Simulation summary

1. ThCl4 (I4_1/amd), thorium self-interstitial, in the growth regime where the defect forms most readily: r2SCAN+rVV10 with HSE06 band edges (remark: From another starting structure this defect rearranged the whole cell, so a lower form exists, its energies are upper limits, and its levels may be wrong) formation energy with Fermi level in mid gap -1.73 eV
2. Ba2Ge (Pnma), yttrium substitutional on barium, 4c site (0.15, 0.25, 0.58), most favorable growth conditions for this defect: r2SCAN with HSE06 band edges (remark: further charges may be stable) formation energy with Fermi level in mid gap 0.00 eV
3. Mg3HgO4 (Cmmm), chlorine substitutional on oxygen, 4i site at (0, 0.24, 0), in equilibrium with the host's decomposition products: r2SCAN with HSE06 band edges formation energy with Fermi level in mid gap 2.77 eV
4. Ca2Al2O5 (Ima2), nitrogen substitutional on oxygen, 8c site (0.14, 0.06, 0.48), most favorable growth conditions for this defect: r2SCAN with HSE06 band edges (remark: further charges may be stable) formation energy with Fermi level in mid gap 1.60 eV
5. Y(SeO3)F (P2_1/m), chlorine substitutional on oxygen, at (0.08, 0.25, 0.48), Wyckoff 2e, for the growth condition that minimizes the defect's E_f: r2SCAN with HSE06 band edges formation energy with Fermi level in mid gap 1.82 eV
6. Ta2PdS6 (C2/m), phosphorus substitutional on sulfur, 4i, frac. coords. 0.01 0 0.24, growth conditions minimizing the defect's E_form: r2SCAN+rVV10 with HSE06 band edges formation energy with Fermi level in mid gap 1.74 eV
7. FeSbSe (P2_1/c), bromine substitutional on selenium, in the growth regime where the defect forms most readily: r2SCAN with HSE06 band edges formation energy with Fermi level in mid gap 1.24 eV
8. Bi2MgO4 (C2/m), bismuth self-interstitial, in the growth regime where the defect forms most readily: r2SCAN with HSE06 band edges formation energy with Fermi level in mid gap 1.71 eV